First-principles data

Compound  Symmetry  Theory  Volume of the unit cell [Å³]  Number of formula units Z  Volume per atom [Å³]
hexagonal Mo4GeSn3  No. 187  DFT-PBEsol  141.1  1  17.64